Calculated properties

Crystal & Symmetry & Functional & Result \\
\hline
Ag2InGaO4 & P2/m & DFT-r2SCAN & shear modulus 39 GPa; Young's modulus 107 GPa \\
AgNi$_{2}$AsO$_{6}$ & R3, rhombohedral & r²SCAN+U & shear modulus 74.7 GPa; Young's modulus 197 GPa; Poisson ratio 0.32; density 6.36 g/cm³; hydrostatic bulk modulus 179 GPa; universal anisotropy index 0.10 \\
ScRuPdAl & F$\bar{4}$3m, cubic & DFT-r2SCAN & shear modulus 83.5 GPa; Young's modulus 215 GPa; Poisson ratio 0.29; density 7.67 g/cm³; hydrostatic bulk modulus 167 GPa; universal anisotropy index 0.00 \\
Ho2Cr2O7 & P1 & r²SCAN+U & shear modulus 88 GPa; Young's modulus 226 GPa \\